Calculated properties

orthorhombic In₂Pu₂Br₇ [Cmmm, orthorhombic] | r2SCAN+rVV10 | density of states at the Fermi level with spin-orbit coupling: 0.84 per eV per atom
monoclinic Ti₈InSb₂ [C2/m, monoclinic] | r2SCAN meta-GGA | density of states at the Fermi level with spin-orbit coupling: 0.56 per eV per atom
monoclinic La₄GeTe₂Se [P2/m, monoclinic] | r2SCAN+rVV10 | density of states at the Fermi level with spin-orbit coupling: 0.44 per eV per atom
tetragonal Sc₂HfAlC [P4/mmm, tetragonal] | r2SCAN meta-GGA | density of states at the Fermi level with spin-orbit coupling: 0.37 per eV per atom | cohesive energy including spin-orbit coupling: 5.71 eV atom⁻¹
NbAuIn2 [P4/mmm] | r2SCAN meta-GGA | density of states at the Fermi level with spin-orbit coupling: 0.26 per eV per atom
tetragonal Ni₆SnS₂ [I4mm, tetragonal] | r2SCAN meta-GGA | density of states at the Fermi level with spin-orbit coupling: 0.56 per eV per atom
orthorhombic Ni₅AuZn₆ [Cmmm, orthorhombic] | r2SCAN meta-GGA | density of states at the Fermi level with spin-orbit coupling: 0.26 per eV per atom
tetragonal TaNbPd [P4/nmm, tetragonal] | r2SCAN meta-GGA | density of states at the Fermi level with spin-orbit coupling: 0.71 per eV per atom